DFT results

- tetragonal Cu2CaO4 (No. 88): derived from AMSET without the carriers' screening of phonons (r2SCAN's bands fitted to HSE06's, with spin-orbit coupling), and from the phonons' Boltzmann equation (r2SCAN+U+rVV10) peak figure of merit with electrons at 600 K for the lattice scaled from 300 K 0.054
- monoclinic NiSrO3 (No. 12), temperature: 300: derived from AMSET without the carriers' screening of phonons (r2SCAN's bands fitted to HSE06's, with spin-orbit coupling), and from the phonons' Boltzmann equation (r2SCAN+U+rVV10) peak figure of merit with electrons at 600 K for the lattice scaled from 300 K 0.14